LiAg2SbS4 (I-4, no. 82), +0.5% uniaxial strain parallel to [110] / DFT-PBEsol / minimum optical phonon frequency ω_min at the Γ point (imaginary modes negative) 27.32 cm^-1
MgZnSn2Sb4 (I-4, no. 82), at a pressure of 4.5 GPa / DFT (r2SCAN) / minimum optical phonon frequency ω_min at the Γ point (imaginary modes negative) 31.72 cm^-1
Al5PAs3Sb (Imm2, no. 44) / PET-OMAD-S (machine-learned potential) / minimum optical phonon frequency ω_min at the Γ point (imaginary modes negative) 59.37 cm^-1
lead telluride (PbTe) (P6_3/mmc, no. 194) / GFN1-xTB (tight binding) / minimum optical phonon frequency ω_min at the Γ point (imaginary modes negative) 58.17 cm^-1
Be2ZnCdTe4 (Pc, no. 7) / HSEsol / minimum optical phonon frequency ω_min at the Γ point (imaginary modes negative) 43.73 cm^-1
Mg2GeSe4 (Fd-3m, no. 227), at a pressure of 1.5 GPa / DFT (LDA) / minimum optical phonon frequency ω_min at the Γ point (imaginary modes negative) 40.37 cm^-1
magnesium orthotitanate (Mg2TiO4) (P-3m1, no. 164) / rigid-ion Morse (force field) / minimum optical phonon frequency ω_min at the Γ point (imaginary modes negative) -62.80 cm^-1
Ti2CuGe (P4/mmm) / DFT-PBEsol / minimum optical phonon frequency ω_min at the Γ point (imaginary modes negative) 121.0 cm^-1
YLu2ScO6 (P1, no. 1) / SevenNet-0 (machine-learned potential) / minimum optical phonon frequency ω_min at the Γ point (imaginary modes negative) 83.27 cm^-1
Al4AsO3 (I4/mmm, no. 139) / HISS / minimum optical phonon frequency ω_min at the Γ point (imaginary modes negative) -379.7 cm^-1
CaZn2PI3 (Pm, no. 6) / PET-OMAD-S+D3(BJ) (machine-learned potential) / minimum optical phonon frequency ω_min at the Γ point (imaginary modes negative) 24.99 cm^-1
ScRhS (F-43m) / DFT (LDA) / minimum optical phonon frequency ω_min at the Γ point (imaginary modes negative) 203.9 cm^-1
Au2GeTe3 (Cmc2_1, no. 36), at the lattice parameters of Au2SiTe3 / r2SCAN+D3(BJ) / minimum optical phonon frequency ω_min at the Γ point (imaginary modes negative) 16.61 cm^-1
Ba4Au2BiP (Pmmm) / PET-OMat-S+D3(BJ) (machine-learned potential) / minimum optical phonon frequency ω_min at the Γ point (imaginary modes negative) 31.36 cm^-1
VPt3 (Pm-3m, no. 221), +1% uniaxial strain parallel to [111] / hybrid DFT (HSE06) / minimum optical phonon frequency ω_min at the Γ point (imaginary modes negative) 118.8 cm^-1
SrLiBi (P-6m2, no. 187) / optB88-vdW / minimum optical phonon frequency ω_min at the Γ point (imaginary modes negative) 75.00 cm^-1